Simulation summary

We ran r2SCAN+rVV10 on Ti2ZnTe4 [C2/m, monoclinic] and found that its conventional cell volume is 343.5 Å³ and its number of atoms in the cell is 14.
When Co5Ti7B6 [P6/mmm, hexagonal] is calculated with DFT-r2SCAN, the conventional cell volume is 194.9 Å³ and the number of formula units Z is 1.
We ran r2SCAN+rVV10 on Al2Cu2Te3S [C2, monoclinic] and found that its conventional cell volume (16 atoms) is 392.6 Å³.
When Re4Si7 [Cm, monoclinic] is calculated with vdW-DF3-opt2, the conventional cell volume is 608.1 Å³, the number of formula units Z is 4 and the volume per atom is 13.82 Å³.